SrBi2O4 (space group No. 12), scheme: MBD-FI, parts: layers by HSE06 without dispersion (on r2SCAN+rVV10's structures) → HSE06 exfoliation energy without dispersion correction 0.9 meV/Å^2